IrPSe (Pmn21) by r2SCAN+rVV10 → net moment per formula unit 0.00 μB
MnSr2SbO6 (No. 87) by r2SCAN+U → net moment per formula unit 4.0 μB
Ta4Li3O12 (No. 1) by DFT-r2SCAN (remark: the magnetic order is undecided) → net moment per formula unit 1.00 μB
CrRbSe2 (No. 166) by DFT-HSE06 → net moment per formula unit 3.0 μB
rocksalt strontium monotelluride by DFT-HSE06 → net moment per formula unit 0.00 μB
GaAgI4 (No. 82) by r2SCAN+rVV10 → net moment per formula unit 0.00 μB
FeGeS2 (No. 81) by r2SCAN+rVV10 (remark: the magnetic order is undecided) → net moment per formula unit 0.00 μB
Al6Ag2NiCo3 (No. 107) by DFT-r2SCAN (remark: another spin order may be lower) → net moment per formula unit 2.36 μB
Mo2CuLiNa2O8 (No. 12) by DFT-r2SCAN → net moment per formula unit 0.00 μB
Lu2Te5O13 (No. 2) by r2SCAN+D4 → net moment per formula unit 0.00 μB
Ca4Co2NiC5 (C2/m) by DFT-r2SCAN (remark: the magnetic order is undecided) → net moment per formula unit 0.87 μB
In2Sc3Se6 (No. 12) by r2SCAN+rVV10 → net moment per formula unit 0.00 μB